Calculations on AgAuCd4Ga2O8 (space group C2) with SevenNet-0 (machine-learned potential) yield a conventional cell volume (Z = 2) of 503.2 Å³ and a volume per atom of 15.72 Å³.
With HSE12, we obtain for Rh$_5$RuAl$_6$ (space group #65) a unit cell volume of 311.3 Å³ and a number of formula units Z of 2.
Calculations on Hf$_3$CN$_2$ (space group #164) with DFT-PBE yield a volume of the unit cell (Z = 1) of 72.19 Å³.
Calculations on SrAl2PbO6 (space group Imm2) with DFT-PBE yield a volume of the conventional unit cell of 222.0 Å³ and a number of atoms in the cell of 20.
Calculations on Y$_2$SiSe (space group #166) with r2SCAN+rVV10 yield a unit cell volume (hexagonal axes) of 295.4 Å³ and a number of atoms in the cell of 12.
Calculations on Sc$_2$NiAl$_4$Ge$_2$ (space group #139) with DFT-PBEsol yield a volume of the conventional unit cell (Z = 2) of 299.9 Å³.
Calculations on CuGaO2 (space group I4mm) with PBE+D3(BJ) yield a cell volume of 104.2 Å³ and a number of atoms in the cell of 8.
Calculations on NiFe (space group P4/nmm) with EAM (force field) (remark: doubtful: it relaxed to a cell whose proportions differ from the given one's by over 8%) yield a unit cell volume (4 atoms) of 42.87 Å³.
With DFT-r2SCAN, we obtain for SrTiO$_3$ (space group #11) a cell volume (Z = 2) of 164.2 Å³.
Calculations on brizziite (NaSbO$_3$) with DFT-r2SCAN yield a volume of the conventional unit cell (hexagonal axes, Z = 6) of 388.8 Å³.
Calculations on Ga2AlSb3 (space group I-4m2) with PET-OMat-S (machine-learned potential) yield a unit cell volume of 361.1 Å³ and a number of formula units Z of 2.
Calculations on Ca$_3$PCl$_3$ (space group #221) with DFT-HSE06 yield a volume of the conventional unit cell of 185.3 Å³ and a number of atoms in the cell of 7.
With PET-MAD-S 1.6 (machine-learned potential), we obtain for Lu (space group P63/mmc) a unit-cell volume (2 atoms) of 56.24 Å³.
Calculations on I$_3$F (space group #36) with PBEsol+D3 yield a unit cell volume of 531.8 Å³, a number of formula units Z of 4 and a volume per atom of 33.24 Å³.
Calculations on MgCdZn$_2$O$_4$ (space group #38) with DFT-PBEsol yield a unit cell volume of 215.4 Å³, a number of atoms in the cell of 16 and a volume per atom of 13.46 Å³.
Calculations on Hf$_2$SnGeO$_8$ (space group #65) with MACE-MPA-0 (machine-learned potential) yield a unit-cell volume of 286.1 Å³ and a number of atoms in the cell of 24.